Calculated properties

* ErPb7S8 in I4/mmm, far pair: DFT (PBEsol) (remark: doubtful) total spin magnetic moment of the cell 4.886 Bohr magnetons, maximum local spin moment 2.398 Bohr magnetons
* Ho3CuSiS7 in P63: DFT (r2SCAN) rms displacement of Ho along c at 298 K 0.092 Å, 298 K rms displacement ⟨u_⊥c²⟩^(1/2) of holmium atoms 0.083 Å, rms displacement of Cu along c at 298 K 0.130 Å, 298 K rms displacement ⟨u_⊥c²⟩^(1/2) of copper atoms 0.087 Å, rms displacement of Si along c at 298 K 0.072 Å, 298 K rms displacement ⟨u_⊥c²⟩^(1/2) of silicon atoms 0.081 Å
* RbCuZrSe3 in Cmcm: optB88-vdW mean atomic volume 25.4 A^3/atom
* (121) PbNbO3 surface in Imma: DFT (r2SCAN) workfunction 3.63 eV